First-principles data

* Zn2Hg3STe4 [#8]: SG4 volume of the unit cell 594.3 Å³, number of formula units Z 2
* Rb2LuAgI6 [#225]: PET-OMAD-S+D3(BJ) (machine-learned potential) volume of the unit cell (Z = 4) 1542 Å³
* simple cubic Bi: SevenNet-0 (machine-learned potential) volume of the unit cell (1 atom) 35.27 Å³, volume per atom 35.27 Å³
* Cs2AgSbCl6 double perovskite [Fm-3m]: PET-OMat-S (machine-learned potential) volume of the unit cell 1274 Å³, number of formula units Z 4
* SrO2 [#63]: HSE06 volume of the unit cell (Z = 4) 208.3 Å³
* EuBiW2O9 [#62]: r2SCAN+rVV10 volume of the unit cell (Z = 4) 722.3 Å³
* Fe2Co [#139]: r2SCAN volume of the unit cell (Z = 2) 69.09 Å³
* BeZnTe2 [#8]: r2SCAN volume of the unit cell (Z = 2) 204.8 Å³, volume per atom 25.60 Å³
* Sc6SiP2Se3 [#12]: r2SCAN volume of the unit cell (Z = 2) 478.3 Å³, volume per atom 19.93 Å³
* BaSr5V2O8(AsO4)2 [#2]: r2SCAN volume of the unit cell (26 atoms) 371.3 Å³
* MgZn2SeTeS [#8]: r2SCAN volume of the unit cell 591.9 Å³, number of atoms in the cell 24
* Na2Ti4Nb5N11 [#187]: r2SCAN volume of the unit cell 233.0 Å³, number of atoms in the cell 22